Computed values

r2SCAN meta-GGA gives Tl3Al7S12 in P21 an elastic constant C11 of 47.8 GPa, an elastic constant C12 of 13.4 GPa, an elastic constant C13 of 13.1 GPa, an elastic constant C22 of 45.5 GPa, an elastic constant C23 of 17.4 GPa and an elastic constant C33 of 44.5 GPa.
r2SCAN meta-GGA gives monoclinic Sr₃PtIn in C2/m, monoclinic an elastic constant C46 of -3.4 GPa.
r2SCAN meta-GGA predicts that Mn2CoSi in Pmmm has an elastic constant C44 of 105 GPa, an elastic constant C55 of 114 GPa and an elastic constant C66 of 150 GPa.
r2SCAN+rVV10 predicts that Y6Sb5S in C2/m has an elastic constant C11 of 126 GPa, an elastic constant C12 of 34.8 GPa, an elastic constant C13 of 48.3 GPa, an elastic constant C22 of 124 GPa, an elastic constant C23 of 47.9 GPa and an elastic constant C33 of 111 GPa.
r2SCAN meta-GGA predicts that BaLaSi2 in Cmcm has an elastic constant C11 of 90.9 GPa, an elastic constant C12 of 25.2 GPa, an elastic constant C13 of 37.9 GPa, an elastic constant C22 of 63.9 GPa, an elastic constant C23 of 9.1 GPa and an elastic constant C33 of 109 GPa.
r2SCAN meta-GGA predicts that trigonal Sc₂ZrN₃ in P3̄m1, trigonal has an elastic constant C11 of 463 GPa, an elastic constant C12 of 111 GPa, an elastic constant C13 of 114 GPa, an elastic constant C33 of 456 GPa, an elastic constant C44 of 173 GPa and an elastic constant C14 of 1.5 GPa.
r2SCAN+rVV10 predicts that monoclinic AsOF in P2₁, monoclinic has an elastic constant C44 of 27.3 GPa, an elastic constant C55 of 6.0 GPa, an elastic constant C66 of 10.3 GPa, an elastic constant C15 of -1.6 GPa, an elastic constant C25 of -5.5 GPa and an elastic constant C35 of -8.0 GPa.
r2SCAN meta-GGA predicts that monoclinic LaNiC₂ in Cc, monoclinic has an elastic constant C11 of 240 GPa, an elastic constant C12 of 84.1 GPa, an elastic constant C13 of 86.1 GPa, an elastic constant C22 of 233 GPa, an elastic constant C23 of 90.0 GPa and an elastic constant C33 of 297 GPa.
r2SCAN meta-GGA gives Sc2Mg2Ag2AuIn in P-4m2 an elastic constant C11 of 143 GPa, an elastic constant C12 of 34.2 GPa, an elastic constant C13 of 69.4 GPa, an elastic constant C33 of 100 GPa, an elastic constant C44 of 55.8 GPa and an elastic constant C66 of 16.0 GPa.
r2SCAN+rVV10 predicts that V(SH)S in P21/m (remark: elastically unstable) has an elastic constant C46 of 2.2 GPa.
r2SCAN meta-GGA gives trigonal SrB₁₂H₁₂ in P31c, trigonal an elastic constant C11 of 36.9 GPa, an elastic constant C12 of 16.3 GPa, an elastic constant C13 of 11.2 GPa, an elastic constant C33 of 44.1 GPa, an elastic constant C44 of 12.7 GPa and an elastic constant C15 of -1.4 GPa.
r2SCAN+rVV10 gives triclinic C₆H₆CdN₄ in P1̄, triclinic an elastic constant C11 of 15.0 GPa, an elastic constant C12 of 8.6 GPa, an elastic constant C13 of 7.5 GPa, an elastic constant C22 of 20.1 GPa, an elastic constant C23 of 10.3 GPa and an elastic constant C33 of 24.3 GPa.
r2SCAN meta-GGA gives hexagonal Mg₃RhIn₃ in P6₃/mmc, hexagonal an elastic constant C11 of 74.5 GPa, an elastic constant C12 of 30.1 GPa, an elastic constant C13 of 44.3 GPa, an elastic constant C33 of 113 GPa and an elastic constant C44 of 27.4 GPa.
r2SCAN meta-GGA gives Nb4GeC2As in P-6m2 an elastic constant C11 of 322 GPa, an elastic constant C12 of 143 GPa, an elastic constant C13 of 159 GPa, an elastic constant C33 of 329 GPa and an elastic constant C44 of 178 GPa.
r2SCAN meta-GGA predicts that orthorhombic V₂WCr₃ in Cmmm, orthorhombic has an elastic constant C11 of 269 GPa, an elastic constant C12 of 156 GPa, an elastic constant C13 of 90.7 GPa, an elastic constant C22 of 255 GPa, an elastic constant C23 of 85.0 GPa and an elastic constant C33 of 336 GPa.
r2SCAN meta-GGA predicts that SrFePdAs2 in I-4m2 has an elastic constant C11 of 127 GPa, an elastic constant C12 of 38.3 GPa, an elastic constant C13 of 51.0 GPa, an elastic constant C33 of 61.1 GPa, an elastic constant C44 of 25.6 GPa and an elastic constant C66 of 28.5 GPa.
r2SCAN+U gives triclinic La₅Mo₂O₁₂ in P1, triclinic an elastic constant C45 of 0.1 GPa, an elastic constant C46 of 1.3 GPa and an elastic constant C56 of 4.7 GPa.
r2SCAN meta-GGA gives rhombohedral Hf₂Mo₃Cr in R3̄m, rhombohedral an elastic constant C11 of 308 GPa, an elastic constant C12 of 167 GPa, an elastic constant C13 of 131 GPa, an elastic constant C33 of 215 GPa, an elastic constant C44 of 57.1 GPa and an elastic constant C14 of 3.0 GPa.
r2SCAN meta-GGA predicts that β-Cu2P2O7 in C2/m has an elastic constant C44 of 88.4 GPa, an elastic constant C55 of 73.0 GPa, an elastic constant C66 of 25.3 GPa, an elastic constant C15 of 22.1 GPa, an elastic constant C25 of 41.8 GPa and an elastic constant C35 of 72.0 GPa.
r2SCAN meta-GGA predicts that orthorhombic SrPdCd₂ in Cmcm, orthorhombic has an elastic constant C44 of 19.2 GPa, an elastic constant C55 of 25.2 GPa and an elastic constant C66 of 23.7 GPa.
r2SCAN+U predicts that triclinic MgCoGe₂O₆ in P1̄, triclinic has an elastic constant C44 of 63.0 GPa, an elastic constant C55 of 66.2 GPa, an elastic constant C66 of 65.8 GPa, an elastic constant C14 of -4.4 GPa, an elastic constant C15 of -10.4 GPa and an elastic constant C16 of -12.7 GPa.
r2SCAN meta-GGA predicts that monoclinic ordered Sr₀.₅Ca₀.₅YS₂ in P2/m, monoclinic has an elastic constant C44 of 65.0 GPa, an elastic constant C55 of 65.0 GPa, an elastic constant C66 of 51.2 GPa, an elastic constant C15 of -22.2 GPa, an elastic constant C25 of 21.9 GPa and an elastic constant C35 of 0.2 GPa.
r2SCAN+U gives rhombohedral Ba₂La₂CoTe₂O₁₂ in R3̄, rhombohedral an elastic constant C11 of 203 GPa, an elastic constant C12 of 89.2 GPa, an elastic constant C13 of 60.7 GPa, an elastic constant C33 of 156 GPa, an elastic constant C44 of 49.7 GPa and an elastic constant C14 of 12.9 GPa.
r2SCAN meta-GGA predicts that monoclinic Ba₂Cu₃O₆ in P2/m, monoclinic has an elastic constant C11 of 242 GPa, an elastic constant C12 of 33.1 GPa, an elastic constant C13 of 51.8 GPa, an elastic constant C22 of 87.3 GPa, an elastic constant C23 of 56.9 GPa and an elastic constant C33 of 172 GPa.
r2SCAN meta-GGA gives braggite (PdPt₃S₄) an elastic constant C16 of -20.2 GPa.
r2SCAN meta-GGA gives Ca2Te3O8 in C2/c an elastic constant C44 of 17.3 GPa, an elastic constant C55 of 21.2 GPa, an elastic constant C66 of 15.2 GPa, an elastic constant C15 of 4.2 GPa, an elastic constant C25 of 11.5 GPa and an elastic constant C35 of -12.0 GPa.
r2SCAN+rVV10 and r2SCAN gives cubic Hg₃Se₂Cl₂ in I2₁3, cubic an elastic constant C11 of 30.8 GPa, an elastic constant C12 of 26.2 GPa and an elastic constant C44 of 10.7 GPa.
r2SCAN+U+rVV10 predicts that monoclinic MnGeO₂ in P2₁, monoclinic (remark: elastically unstable) has an elastic constant C11 of 178 GPa, an elastic constant C12 of 23.6 GPa, an elastic constant C13 of 14.3 GPa, an elastic constant C22 of 120 GPa, an elastic constant C23 of 26.5 GPa and an elastic constant C33 of 80.4 GPa.
r2SCAN+U predicts that quadruple perovskite LaCu₃Mn₄O₁₂ has an elastic constant C11 of 339 GPa, an elastic constant C12 of 147 GPa and an elastic constant C44 of 111 GPa.
r2SCAN meta-GGA predicts that Zr5AgIn3 in P63/mcm has an elastic constant C11 of 192 GPa, an elastic constant C12 of 75.3 GPa, an elastic constant C13 of 48.7 GPa, an elastic constant C33 of 199 GPa and an elastic constant C44 of 43.7 GPa.
r2SCAN meta-GGA predicts that orthorhombic CaRu₂O₆ in Pnma, orthorhombic has an elastic constant C44 of 76.0 GPa, an elastic constant C55 of 106 GPa and an elastic constant C66 of 60.4 GPa.
r2SCAN meta-GGA gives ScHfNi2 in Amm2 an elastic constant C11 of 186 GPa, an elastic constant C12 of 103 GPa, an elastic constant C13 of 120 GPa, an elastic constant C22 of 150 GPa, an elastic constant C23 of 109 GPa and an elastic constant C33 of 187 GPa.